compound, symmetry, system, functional, result
eta-carbide-type Zr4Pd2O, -, "V_{Pd}[0] defect, Pd-rich regime", DFT-r2SCAN, unrelaxed formation energy 2.79 eV
KNaMnO2, No. 66, temperature: 300 K, r2SCAN+U, lattice thermal conductivity (a) 1.3 W/(m K); lattice thermal conductivity (b) 1.4 W/(m K); lattice thermal conductivity (c) 1.9 W/(m K)
SrMg4Ag5, No. 123, -, DFT-r2SCAN, elastic constant (C11) 61.3 GPa; elastic constant (C12) 56.7 GPa; elastic constant (C13) 49.3 GPa; elastic constant (C33) 91.2 GPa; elastic constant (C44) 30.6 GPa; elastic constant (C66) 47.1 GPa
Ti3AlC2N2, No. 156, -, DFT-PBEsol, phonon-limited resistivity at 300 K 26.0 μΩ cm
Ca4GeS5, No. 79, hole carriers, HSE06+SOC, Seebeck coefficient at 300 K (doping 1e+18 per cm³) 627 μV/K; Seebeck coefficient at 300 K (doping 1e+19 per cm³) 428 μV/K; Seebeck coefficient at 300 K (doping 1e+20 per cm³) 233 μV/K; Seebeck coefficient at 300 K (doping 1e+21 per cm³) 48 μV/K
AgTeSe2, Pmn21, -, r2SCAN+rVV10, elastic constant (C44) 24.9 GPa; elastic constant (C55) 13.8 GPa; elastic constant (C66) 4.7 GPa
C11H10ClCuN3O2, No. 2, -, r2SCAN+rVV10, bulk over shear modulus 2.25; longitudinal sound speed 3.73 km/s; transverse sound speed 1.97 km/s; mean sound speed 2.20 km/s; Debye temperature 306 K; minimum lattice thermal conductivity 0.93 W/(m K)
PtAu3, Pm-3m, on the lattice of PtPd3, DFT-HSE06, lowest optical phonon at the zone centre (negative if imaginary) 129.3 cm⁻¹